{"formula": "cubic Zn2B3O6", "sg": "I-43m", "xc": "r2SCAN", "cell volume (44 atoms) [Å³]": 392.5}
{"formula": "monoclinic GaPd6Sr2", "sg": "C2/m", "xc": "PET-OMAD-S (machine-learned potential)", "cell volume [Å³]": 334.6, "number of formula units Z": 2}
{"formula": "trigonal Ga2PAs", "sg": "P3m1", "xc": "GFN1-xTB (tight binding)", "cell volume [Å³]": 92.71, "number of atoms in the cell": 4}
{"formula": "cubic Lu4N3", "sg": "I-43m", "xc": "PBEsol", "cell volume (Z = 8) [Å³]": 845.6}
{"formula": "rhombohedral TcMgO3", "sg": "R-3", "xc": "r2SCAN", "cell volume (hexagonal axes) [Å³]": 320.4, "number of formula units Z": 6}
{"formula": "orthorhombic GaCd2CuSe4", "sg": "Pmn21", "xc": "HSE06", "cell volume (Z = 2) [Å³]": 407.4}
{"formula": "orthorhombic OsSe2", "sg": "Pnnm", "xc": "LDA", "cell volume (Z = 2) [Å³]": 106.8, "volume per atom [Å³]": 17.81}
{"formula": "TaNb4Ga3", "sg": "I4/mcm", "xc": "PET-OMAD-S (machine-learned potential)", "cell volume [Å³]": 527.2, "number of atoms in the cell": 32}
{"formula": "Pb3ZnSe2Te2", "sg": "R3m", "xc": "PET-MAD-S 1.6 (machine-learned potential)", "cell volume (hexagonal axes, Z = 3) [Å³]": 732.1}
{"formula": "PbFCl-type HoSF", "xc": "PBE", "cell volume (6 atoms) [Å³]": 96.90, "volume per atom [Å³]": 16.15}
{"formula": "tetragonal HgLi2GeO4", "sg": "I-42m", "xc": "HSE06", "cell volume [Å³]": 189.6, "number of formula units Z": 2}
{"formula": "FeIn", "sg": "P6/mmm", "xc": "SCAN+rVV10", "cell volume [Å³]": 108.2, "number of atoms in the cell": 6}
{"formula": "WO2I2", "sg": "I4/mmm", "xc": "rev-vdW-DF2", "cell volume [Å³]": 247.2, "number of atoms in the cell": 10, "volume per atom [Å³]": 24.72}
{"formula": "tetragonal Al2AgTe4", "sg": "P-42m", "xc": "MACE-MPA-0 (machine-learned potential)", "cell volume (7 atoms) [Å³]": 227.8}
{"formula": "triclinic Nb2O2IBr3", "sg": "P1", "xc": "HSE06+D3(BJ)", "cell volume [Å³]": 183.3, "number of formula units Z": 1}
{"formula": "ErNiGa2", "sg": "Cmcm", "xc": "r2SCAN", "cell volume (16 atoms) [Å³]": 265.8}